* AgIrF5 (C2/c, #15): r2SCAN and HSE06 maximum polar LO phonon wavenumber 633 cm⁻¹
* ZnSiAsP (I2_12_12_1, #24): DFT-r2SCAN maximum polar LO phonon wavenumber 480 cm⁻¹
* calcium dialuminate (Pmn2_1, #31): DFT-r2SCAN maximum polar LO phonon wavenumber 979 cm⁻¹
* CaNb2O4 (Pbcm, #57): DFT-r2SCAN maximum polar LO phonon wavenumber 716 cm⁻¹
* strontium orthostannate (Pbam, #55): DFT-r2SCAN maximum polar LO phonon wavenumber 633 cm⁻¹
* CaLu2O4 (Pnma, #62): DFT-r2SCAN maximum polar LO phonon wavenumber 667 cm⁻¹
* NaCa3RuO6 (R-3c): r2SCAN and HSE06 maximum polar LO phonon wavenumber 699 cm⁻¹
* molysite (ferric chloride) (R-3, #148): r2SCAN+U+rVV10 and HSE06 maximum polar LO phonon wavenumber 346 cm⁻¹
* Ag3InAl2Se6 (I-4, #82): r2SCAN and r2SCAN+rVV10 maximum polar LO phonon wavenumber 381 cm⁻¹
* ordered In0.75Al0.25Sb (P-43m, #215): r2SCAN and r2SCAN+rVV10 maximum polar LO phonon wavenumber 300 cm⁻¹
* TlPd3O4 (Fm-3m, #225): DFT-r2SCAN maximum polar LO phonon wavenumber 626 cm⁻¹
* SrLa5F17 (P1, #1): DFT-r2SCAN maximum polar LO phonon wavenumber 458 cm⁻¹